Calculated properties

Na2Pd3O4 (Immm) by MACE-MPA-0 (machine-learned potential) → unit cell volume 226.2 Å³, number of formula units Z 2
Ge3AsO4F3 (P1) by PBEsol → unit-cell volume 192.2 Å³, number of atoms in the cell 11
YRu2P2 (I4/mmm) by PET-OMAD-S (machine-learned potential) → cell volume V (10 atoms) 152.3 Å³
Na11Pt2Au7 (C2/m) by r2SCAN → unit-cell volume 833.6 Å³, number of formula units Z 2
double perovskite cesium sodium indium chloride by r2SCAN → cell volume 1182 Å³, number of atoms in the cell 40, volume per atom 29.56 Å³
Mg2Pd2In3 (C2/m) by SevenNet-l3i5 (machine-learned potential) → unit cell volume 291.6 Å³, number of atoms in the cell 14, volume per atom 20.83 Å³
IrCo5 (Amm2) by SevenNet-0 (machine-learned potential) → unit cell volume 137.3 Å³, number of formula units Z 2
Ta2SbAsO10 (P-4) by PBEsol → cell volume (Z = 1) 179.8 Å³
Al2PAs (Cm) by PET-OMat-S (machine-learned potential) → cell volume V (16 atoms) 354.4 Å³, volume per atom 22.15 Å³
CdIn2SiO6 (P-6m2) by PBE+D3(BJ) → conventional cell volume (10 atoms) 128.8 Å³
Cu2SnTe3 (Imm2) by PBEsol → cell volume (12 atoms) 335.6 Å³
PbSi8C (R3m) by PET-OMat-S (machine-learned potential) → unit cell volume (hexagonal axes, 30 atoms) 597.2 Å³
Sr2Cr3CoAs4 (C2/m) by r2SCAN → volume of the conventional unit cell (40 atoms) 892.8 Å³
GaTe (R3m) by rev-vdW-DF2 → conventional cell volume (hexagonal axes) 367.8 Å³, number of atoms in the cell 12
Zr2N2O (I4/mmm) by SCAN+rVV10 → volume of the conventional unit cell (Z = 2) 177.0 Å³
Hf3Mo (Immm) by rMS-RPBEl → unit cell volume (8 atoms) 161.0 Å³
SrMg2Pt (Cmcm) by PET-MAD-S 1.6 (machine-learned potential) → unit cell volume 399.4 Å³, number of atoms in the cell 16
AuCl3 (P21/c) by MACE-MPA-0+D3(BJ) (machine-learned potential) → cell volume (Z = 4) 431.8 Å³, volume per atom 26.99 Å³
Ta7V (Pmmm) by MACE-MPA-0 (machine-learned potential) → cell volume V 141.6 Å³, number of formula units Z 1
CaPbZr2O6 (Amm2) by MACE-MPA-0 (machine-learned potential) → volume of the unit cell (20 atoms) 293.2 Å³
CoPd3B2 (Fmm2) by MACE-MPA-0 (machine-learned potential) → cell volume V 270.1 Å³, number of atoms in the cell 24
Ti3Mo (Pm-3n) by r2SCAN → volume of the unit cell (8 atoms) 133.7 Å³, volume per atom 16.71 Å³
Hf2BeB3 (Pmm2) by r2SCAN → unit cell volume 63.06 Å³, number of formula units Z 1
Ca3Ta2O3Te4 (P63) by HSE06 → unit-cell volume 557.4 Å³, number of atoms in the cell 24
SrPd5Ge2 (Immm) by PBEsol → volume of the conventional unit cell (Z = 2) 278.7 Å³, volume per atom 17.42 Å³
ZrAu (P4/mmm) by MACE-MPA-0 (machine-learned potential) → unit-cell volume (Z = 1) 39.66 Å³, volume per atom 19.83 Å³
β-Zn2V2O7 (C2/m) by r2SCAN → unit cell volume (Z = 2) 266.6 Å³
hexagonal La2O3 (P-3m1) by r2SCAN+rVV10 → cell volume (Z = 1) 81.20 Å³
K4MnO3I2 (C2/m) by r2SCAN+rVV10 → unit-cell volume 1096 Å³, number of formula units Z 4
double perovskite strontium aluminum tantalate by r2SCANh → conventional cell volume 469.2 Å³, number of atoms in the cell 40
Y3Ni3Ga (Cmcm) by r2SCAN → conventional cell volume (28 atoms) 529.2 Å³
AlGaGe4Sb2 (I-4) by LDA → conventional cell volume 404.2 Å³, number of formula units Z 2